{"formula": "perovskite BaZrS₃", "xc": "SevenNet-0 (machine-learned potential)", "cell volume [Å³]": 510.7, "number of formula units Z": 4}
{"formula": "potassium silver selenide KAgSe", "sg": "P4/nmm, tetragonal", "xc": "HSEsol", "cell volume [Å³]": 151.4, "number of atoms in the cell": 6}
{"formula": "Li₄Sc₂BiSbS₈", "sg": "P1̄, triclinic", "xc": "vdW-DF", "cell volume (Z = 1) [Å³]": 330.9}
{"formula": "Bi2O3", "sg": "I-43d", "xc": "r2SCAN meta-GGA", "cell volume [Å³]": 875.2, "number of atoms in the cell": 40}
{"formula": "FeS", "sg": "Pnma", "xc": "PET-OMat-S (machine-learned potential)", "cell volume (Z = 4) [Å³]": 109.3}
{"formula": "Sr₃B₂O₆", "sg": "R3̄c, rhombohedral", "xc": "MS1", "cell volume (hexagonal axes) [Å³]": 916.5, "number of formula units Z": 6}
{"formula": "NaNCO", "sg": "Cm, monoclinic", "xc": "GGA-PBE", "cell volume [Å³]": 118.9, "number of atoms in the cell": 8}
{"formula": "PtCu₃Be₄ intermetallic", "sg": "Im3̄m, cubic", "xc": "r2SCAN meta-GGA", "cell volume (16 atoms) [Å³]": 162.2}
{"formula": "TiAl₂ intermetallic", "sg": "I4/mmm, tetragonal", "xc": "GGA-PBEsol", "cell volume (Z = 2) [Å³]": 95.30}
{"formula": "W₂Ru₅Ni intermetallic", "sg": "Amm2, orthorhombic", "xc": "r2SCAN meta-GGA", "cell volume (Z = 2) [Å³]": 218.8, "volume per atom [Å³]": 13.68}
{"formula": "cesium silver fluoride Cs₃Ag₂F₉", "sg": "P3̄m1, trigonal", "xc": "r2SCAN meta-GGA", "cell volume [Å³]": 268.2, "number of atoms in the cell": 14, "volume per atom [Å³]": 19.16}
{"formula": "AgAuPb8", "sg": "C222", "xc": "GGA-PBEsol", "cell volume [Å³]": 563.8, "number of formula units Z": 2}
{"formula": "Ga₂SeS₂", "sg": "Cc, monoclinic", "xc": "r2SCAN meta-GGA", "cell volume [Å³]": 466.0, "number of atoms in the cell": 20}
{"formula": "Pd", "sg": "Fm-3m", "xc": "DFT-LDA", "cell volume [Å³]": 56.64, "number of atoms in the cell": 4}
{"formula": "C₅As₄", "sg": "R3c, rhombohedral", "xc": "rev-vdW-DF2", "cell volume (hexagonal axes) [Å³]": 1112, "number of formula units Z": 6}
{"formula": "bismuth oxide BiO₂", "sg": "C2/c, monoclinic", "xc": "r2SCAN meta-GGA", "cell volume (24 atoms) [Å³]": 342.9}
{"formula": "Na3Ag2F4Br", "sg": "Cm", "xc": "GGA-PBEsol", "cell volume [Å³]": 320.3, "number of formula units Z": 2}
{"formula": "Ti₂SiSn", "sg": "I4̄m2, tetragonal", "xc": "HSE06 hybrid DFT", "cell volume [Å³]": 133.2, "number of formula units Z": 2}
{"formula": "indium aluminum selenide InAlSe₃", "sg": "R32, rhombohedral", "xc": "DFT-LDA", "cell volume (hexagonal axes, Z = 6) [Å³]": 673.7}
{"formula": "calcium samarium molybdenum oxide CaSm₂Mo₄O₁₆", "sg": "C2/c, monoclinic", "xc": "HSE06 hybrid DFT", "cell volume (92 atoms) [Å³]": 1283}
{"formula": "Mo2Pd3Pt2", "sg": "C2/m", "xc": "r2SCAN meta-GGA", "cell volume (Z = 2) [Å³]": 210.4}
{"formula": "sodium gallium bismuth antimonide NaGaBiSb₃", "sg": "Pnma, orthorhombic", "xc": "r²SCAN+rVV10", "cell volume (Z = 4) [Å³]": 737.3}
{"formula": "In3Mo4Se8", "sg": "R-3m", "xc": "r2SCAN meta-GGA", "cell volume (hexagonal axes) [Å³]": 1021, "number of formula units Z": 3}
{"formula": "Rh7Ag", "sg": "Fm-3m", "xc": "HSE06 hybrid DFT", "cell volume [Å³]": 445.4, "number of formula units Z": 4}